Computed values

HgZnS2 (space group P-6m2) was studied in DFT-LDA, where its unit cell volume equals 86.34 Å³ and its number of formula units Z equals 1.

CrCuAl (space group I4mm, tetragonal) was studied in WC (remark: not the ground state; doubtful), where its volume of the conventional unit cell equals 73.59 Å³, its number of atoms in the cell equals 6 and its volume per atom equals 12.26 Å³.

Within PBE+U, LiAgMn2F6 (space group P21/m, monoclinic) is found to have a unit cell volume (Z = 2) of 259.6 Å³.

ScMg2Al (space group F-43m, cubic) was studied in r²SCAN, where its unit cell volume equals 324.6 Å³ and its number of atoms in the cell equals 16.

Within GGA-PBEsol, Ga3PAs2 (space group I-4m2, tetragonal) is found to have a volume of the conventional unit cell (12 atoms) of 261.6 Å³.

Within r²SCAN, Nb3Co2Rh (space group Cm, monoclinic) is found to have a cell volume of 348.8 Å³, a number of formula units Z of 4 and a volume per atom of 14.53 Å³.

In5Bi2Te (space group Fmm2) was studied in r²SCAN, where its unit-cell volume equals 950.4 Å³ and its number of formula units Z equals 4.

BaRh2GeAs (space group Fmm2) was studied in GGA-PBEsol, where its unit cell volume (Z = 4) equals 416.5 Å³.

Within rVV10, NbW4S8Se2 (space group Cm) is found to have a cell volume V (Z = 2) of 580.0 Å³ and a volume per atom of 19.33 Å³.

ReO3-type scandium fluoride was studied in MACE-MPA-0 (machine-learned potential), where its volume of the unit cell (4 atoms) equals 67.76 Å³ and its volume per atom equals 16.94 Å³.

Within r²SCAN, SnSi2N4 (space group P21/m, monoclinic) is found to have a cell volume V (Z = 2) of 172.1 Å³.

Within vdW-DF, MgSbO2F (space group P21/m, monoclinic) is found to have a conventional cell volume (10 atoms) of 150.8 Å³.

Within r²SCAN+rVV10, alpha-titanium (space group P63/mmc, hexagonal) is found to have a unit cell volume (2 atoms) of 34.31 Å³.

Within HSE, Cd3S2Se (space group Immm, orthorhombic) is found to have a cell volume of 254.1 Å³ and a number of formula units Z of 2.

Within HSEsol, BiCu16Hg8Si7Te31I (space group Cm, monoclinic) is found to have a unit cell volume (128 atoms) of 3546 Å³.

silver aluminum telluride (space group P-4m2, tetragonal) was studied in PET-OMat-S (machine-learned potential), where its unit-cell volume (Z = 1) equals 125.9 Å³.